Simulation summary

At the r²SCAN level, rhombohedral VFe₄AlSi₂ [R-3m, No. 166] (at T = 600 K) shows a κ_L of 24 W/(m K), an isotopically pure κ_ph of 25 W/(m K), a lattice contribution to the thermal conductivity with 100 nm grains of 19 W/(m K), a phonon thermal diffusivity D_ph of 6.6 mm²/s, a C_V of 3.70 MJ/(m³ K) and a C_v-weighted anharmonic phonon linewidth as % of frequency of 0.47.
At the r²SCAN level, cubic Ce₂Ni₂₁B₆ [Fm-3m, No. 225] shows an ε_1 at 633 nm of -3.3 and an imaginary relative permittivity (2nk) at 633 nm of 20.
According to r²SCAN, triclinic YSc₃Hf [P-1, No. 2] has an elastic constant C45 of 0.7 GPa, an elastic constant C46 of 0.4 GPa and an elastic constant C56 of -3.3 GPa.
According to PBEsol+DMFT at 600 K with a fixed double counting, paramagnetic, FeSn4 [P4/mmm] has a charge gap of the paramagnetic DMFT solution of 0.0 eV, a DMFT quasiparticle mass enhancement m*/m_b of 2.40, a DMFT Sommerfeld coefficient per mole of formula units of 29.4 mJ/(mol K²), a maximum instantaneous local moment along a single axis (DMFT) of 2.06 μB and a maximum persistent local magnetic moment along one axis in the paramagnetic state (DMFT) of 1.28 μB.
According to HSE06, monoclinic arsenic triselenide [P2₁, No. 4] has a computed min. direct gap of 1.74 eV and a computed E_g^SOC of 1.70 eV. Experimentally, As2Se3 (amorphous) has an optical gap of 1.8 eV (bulk glass). Experimentally, As2Se3 (phase not stated) has a smallest direct gap of 2.2 eV (single crystal, optical absorption and photoconduction).
At the r²SCAN level, tetragonal TmCuAsO [P4/nmm, No. 129] shows a lowest principal plasma energy of 2.03 eV, a middle principal plasma frequency normalised by the highest of 1, an integrated solar absorptance A_sol of an optically flat surface of 56 %, a localised surface plasmon Q factor (−ε_1/ε_2) for 555 nm light of 0.00 and a R at 555 nm of 15 %.
At the r2SCAN with HSE06 band edges level, a crystalline Cr₃Hf gate on a-Al₂O₃ (remark: a learned potential made the glass; doubtful) shows a hole Schottky barrier of 4.761 eV.
According to r2SCAN+rVV10, P-4m2 AlInAs2(001) [zincblende (100)] on I-42d CdSnAs2(100), fit 4 has an ideal work of adhesion of 2.42 J/m^2 and a closest approach of atoms across the junction of 2.44 Å.
At the LDA (VWN) level, orthorhombic ruthenium [Fmm2, No. 42] (remark: doubtful: it includes the strain energy of another functional's geometry) shows an E − E_hcp of 122.0 meV per atom.
At the r2SCAN shifted to the HSE06 gap level, triclinic AuIn₃O₆ [P-1, No. 2] shows a n (λ = 589 nm, E at 32° to a) of 2.10, a n(589 nm) at 20° from c of 2.41 and a refractive index at 589 nm for light polarized at 8° to b of 2.51.
At the r²SCAN level, monoclinic Y₂IrGe [P2₁/m, No. 11] shows a DOS at E_F of 0.70 per eV per atom.
At the r2SCAN+rVV10 level, I4/m Ti4O5(001) on Fm-3m TaN(100) shows an ideal work of separation (W_sep) of 1.78 J/m^2, a d_min (film–substrate) of 2.08 Å and a work function difference (film minus the substrate) of -1.11 eV.
At the r2SCAN+U level, a (010)-oriented orthorhombic Mn₇SiO₁₆ surface [Cmmm, No. 65] (remark: may be polar) shows a surface energy of 1.31 J/m^2.
According to r2SCAN+U+rVV10, monoclinic Li₂CeMnCl₈ [P2/m, No. 10] has a magnitude of the Mn quadrupole coupling constant of 49.1 MHz and a highest zero-field quadrupole resonance frequency of the Mn nuclei of 14.6 MHz.
According to r²SCAN, Fe6Rh5Ir [Immm] has a mean Bader charge on iron atoms of 0.70 e, a mean Bader charge on rhodium atoms of -0.64 e and a mean Bader charge on iridium atoms of -1.03 e.
According to r²SCAN, LaZnIn2 [Cmcm] has an ε_1 at 633 nm of -2.9 and an imaginary relative permittivity (2nk) at 633 nm of 27.